First-principles data

Ni2SrTeO6 [R3], at T = 600 K by r2SCAN+U -> a-axis lattice thermal conductivity of a single 100 nm grain 2.1 W m-1 K-1, intragranular κ_lat along the b axis (grain size 100 nm) 2.1 W m-1 K-1, grain-interior phonon thermal conductivity parallel to c at 100 nm grain size 1.6 W m-1 K-1
Bi2PrO4Br [P4/mmm], at T = 300 K by r2SCAN -> a-axis lattice thermal conductivity of a single 100 nm grain 5.9 W m-1 K-1, intragranular κ_lat along the b axis (grain size 100 nm) 5.9 W m-1 K-1, grain-interior phonon thermal conductivity parallel to c at 100 nm grain size 0.71 W m-1 K-1
TaO2 [I41/a], at 600 K by r2SCAN -> a-axis lattice thermal conductivity of a single 100 nm grain 2.7 W m-1 K-1, intragranular κ_lat along the b axis (grain size 100 nm) 2.7 W m-1 K-1, grain-interior phonon thermal conductivity parallel to c at 100 nm grain size 3.2 W m-1 K-1
barium vanadium oxide (BaV4O9) [P2/c], at T = 600 K by r2SCAN+U -> a-axis lattice thermal conductivity of a single 100 nm grain 1.2 W m-1 K-1, intragranular κ_lat along the b axis (grain size 100 nm) 2.3 W m-1 K-1, grain-interior phonon thermal conductivity parallel to c at 100 nm grain size 2.2 W m-1 K-1
cobalt vanadium oxide (CoVO3) [P-1], at T = 300 K by r2SCAN+U -> a-axis lattice thermal conductivity of a single 100 nm grain 6.9 W m-1 K-1, intragranular κ_lat along the b axis (grain size 100 nm) 6.6 W m-1 K-1, grain-interior phonon thermal conductivity parallel to c at 100 nm grain size 5.9 W m-1 K-1
YbNa2GeO4 [I-42m], at T = 600 K by r2SCAN -> a-axis lattice thermal conductivity of a single 100 nm grain 2.6 W m-1 K-1, intragranular κ_lat along the b axis (grain size 100 nm) 2.6 W m-1 K-1, grain-interior phonon thermal conductivity parallel to c at 100 nm grain size 1.6 W m-1 K-1
barium scandium oxide (Ba2Sc2O5) [P4/mmm], at T = 300 K by r2SCAN -> a-axis lattice thermal conductivity of a single 100 nm grain 2.8 W m-1 K-1, intragranular κ_lat along the b axis (grain size 100 nm) 2.8 W m-1 K-1, grain-interior phonon thermal conductivity parallel to c at 100 nm grain size 2.0 W m-1 K-1
ZnTa2O6 [P321], at 300 K by r2SCAN -> a-axis lattice thermal conductivity of a single 100 nm grain 3.0 W m-1 K-1, intragranular κ_lat along the b axis (grain size 100 nm) 3.0 W m-1 K-1, grain-interior phonon thermal conductivity parallel to c at 100 nm grain size 4.0 W m-1 K-1
ordered Ge0.5Si0.5 [P-3m1], at T = 600 K by r2SCAN -> a-axis lattice thermal conductivity of a single 100 nm grain 17 W m-1 K-1, intragranular κ_lat along the b axis (grain size 100 nm) 17 W m-1 K-1, grain-interior phonon thermal conductivity parallel to c at 100 nm grain size 7.9 W m-1 K-1
silver chromium zirconium sulfide (AgCrZrS4) [Imma], at T = 300 K by r2SCAN -> a-axis lattice thermal conductivity of a single 100 nm grain 1.8 W m-1 K-1, intragranular κ_lat along the b axis (grain size 100 nm) 2.0 W m-1 K-1, grain-interior phonon thermal conductivity parallel to c at 100 nm grain size 1.0 W m-1 K-1
lead zirconium sulfide (PbZrS3) [Pnma], at T = 300 K by r2SCAN -> a-axis lattice thermal conductivity of a single 100 nm grain 0.44 W m-1 K-1, intragranular κ_lat along the b axis (grain size 100 nm) 2.2 W m-1 K-1, grain-interior phonon thermal conductivity parallel to c at 100 nm grain size 0.38 W m-1 K-1
silver cobalt chromium sulfide (Ag2CoCr2S6) [C2/m], at T = 300 K by r2SCAN (remark: metallic, and in good metals electrons carry most of the heat; the lattice part leaves out scattering by electrons, so may be too high) -> a-axis lattice thermal conductivity of a single 100 nm grain 4.8 W m-1 K-1, intragranular κ_lat along the b axis (grain size 100 nm) 4.6 W m-1 K-1, grain-interior phonon thermal conductivity parallel to c at 100 nm grain size 4.3 W m-1 K-1